Calculated properties

spinel Cd<sub>2</sub>SiO<sub>4</sub> was studied in r2SCAN+rVV10, where its volume of the conventional unit cell (Z = 8) equals 651.3 Å³.
Within r2SCAN+rVV10, C<sub>32</sub>H<sub>34</sub>N<sub>2</sub>O<sub>2</sub>S<sub>2</sub> (P-1, triclinic) is found to have a volume of the unit cell of 635.8 Å³ and a number of atoms in the cell of 72.
EuB<sub>2</sub>O<sub>4</sub> (Aea2, orthorhombic) was studied in r2SCAN meta-GGA, where its conventional cell volume (28 atoms) equals 341.6 Å³ and its volume per atom equals 12.20 Å³.
Within DFT (PBEsol), NbNi<sub>2</sub> (P6<sub>3</sub>/mmc, hexagonal) is found to have a conventional cell volume of 149.8 Å³, a number of atoms in the cell of 12 and a volume per atom of 12.48 Å³.
Within r2SCAN meta-GGA, Cs<sub>4</sub>Cu<sub>2</sub>PSb (Amm2, orthorhombic) is found to have a unit cell volume (16 atoms) of 586.4 Å³.
Al<sub>5</sub>N<sub>2</sub>PAs<sub>2</sub> (R3m, rhombohedral) was studied in DFT (PBEsol), where its cell volume V (hexagonal axes) equals 508.0 Å³ and its number of atoms in the cell equals 30.
Within LAK, o-MAX TiMo<sub>2</sub>AlC<sub>2</sub> is found to have a cell volume V (12 atoms) of 148.6 Å³ and a volume per atom of 12.39 Å³.
Within r2SCAN+rVV10, CH<sub>6</sub>CaN<sub>2</sub>O<sub>10</sub>Re<sub>2</sub> (P-1, triclinic) is found to have a unit cell volume (Z = 2) of 516.6 Å³ and a volume per atom of 11.74 Å³.
RhSi<sub>2</sub> (Fm-3m, cubic) was studied in SG4, where its unit-cell volume (Z = 4) equals 177.8 Å³.
wurtzite InN (P6<sub>3</sub>mc, hexagonal) was studied in MACE-MPA-0 (machine-learned potential), where its unit cell volume equals 64.68 Å³, its number of formula units Z equals 2 and its volume per atom equals 16.17 Å³.
Within DFT (PBE), MgZnSe<sub>2</sub> (P6<sub>3</sub>mc, hexagonal) is found to have a unit cell volume of 202.0 Å³, a number of formula units Z of 2 and a volume per atom of 25.25 Å³.
α-ThSi2-type LaSi<sub>2</sub> (I4<sub>1</sub>/amd, tetragonal) was studied in PET-OMat-S (machine-learned potential), where its volume of the conventional unit cell equals 260.4 Å³ and its number of formula units Z equals 4.
Within PET-OMat-S (machine-learned potential), MoB<sub>4</sub> (Immm, orthorhombic) is found to have a cell volume of 85.58 Å³ and a number of formula units Z of 2.
Cd<sub>5</sub>SSe<sub>3</sub>Te (R3m, rhombohedral) was studied in PET-OMat-S (machine-learned potential), where its cell volume V (hexagonal axes) equals 723.5 Å³ and its number of formula units Z equals 3.
Ti2Au (I4/mmm) was studied in OFR2, where its unit cell volume (Z = 2) equals 100.2 Å³.
Within r2SCAN+rVV10, stannite-type Cu<sub>2</sub>HgSiTe<sub>4</sub> is found to have a cell volume of 440.6 Å³ and a number of formula units Z of 2.
Within GFN1-xTB (tight binding), CuAu-ordered Ga<sub>2</sub>AsP (P-4m2, tetragonal) is found to have a cell volume V of 92.70 Å³ and a number of formula units Z of 1.
Within SCAN+rVV10, AlInS<sub>2</sub> (R-3m, rhombohedral) is found to have a unit-cell volume (hexagonal axes) of 241.5 Å³ and a number of formula units Z of 3.
Within DFT-LDA, InGa2Al3As6 (Pm) is found to have a volume of the unit cell of 279.2 Å³ and a number of atoms in the cell of 12.
La<sub>4</sub>SiO<sub>2</sub> (Cmcm, orthorhombic) was studied in r2SCAN meta-GGA, where its unit cell volume equals 635.9 Å³ and its number of formula units Z equals 4.
Hg<sub>2</sub>Te (Cmcm, orthorhombic) was studied in r2SCAN+rVV10, where its conventional cell volume equals 365.3 Å³ and its number of formula units Z equals 4.
Within DFT (PBEsol), ScCr<sub>2</sub>W<sub>3</sub> (Cm, monoclinic) is found to have a volume of the conventional unit cell of 176.5 Å³ and a number of formula units Z of 2.
Within r2SCAN meta-GGA, LiTaTeO<sub>6</sub> (P4<sub>2</sub>nm, tetragonal) is found to have a unit-cell volume (18 atoms) of 200.9 Å³ and a volume per atom of 11.16 Å³.
Zr<sub>4</sub>RuRh<sub>3</sub> (Amm2, orthorhombic) was studied in r2SCAN+D3(BJ), where its conventional cell volume (16 atoms) equals 282.4 Å³.
Within r2SCAN meta-GGA, K2NaAu2 (P42/mnm) is found to have a cell volume of 630.8 Å³ and a number of formula units Z of 4.
Within PET-OMat-S (machine-learned potential), MgCdHF3 (Cmcm) is found to have a unit-cell volume (24 atoms) of 314.2 Å³.
Within r2SCAN meta-GGA, LaNi3Cu2Ge3 (Cmcm) is found to have a conventional cell volume (36 atoms) of 552.2 Å³.
Ag2BeBrI3 (Cm) was studied in DFT (PBEsol), where its conventional cell volume equals 450.6 Å³ and its number of formula units Z equals 2.
Within DFT (PBEsol), LaPtAl (Pnma, orthorhombic) is found to have a unit cell volume of 253.6 Å³, a number of formula units Z of 4 and a volume per atom of 21.13 Å³.
Ca2SbN3 (C2/c) was studied in DFT (PBEsol), where its volume of the conventional unit cell equals 377.3 Å³ and its number of atoms in the cell equals 24.
Pb<sub>3</sub>Ti<sub>2</sub>SnO<sub>9</sub> (Pm, monoclinic) was studied in DFT (PBEsol), where its unit cell volume equals 193.6 Å³ and its number of atoms in the cell equals 15.
LaTaO<sub>4</sub> (P-4m2, tetragonal) was studied in PET-OMat-S (machine-learned potential), where its volume of the conventional unit cell equals 76.37 Å³, its number of formula units Z equals 1 and its volume per atom equals 12.73 Å³.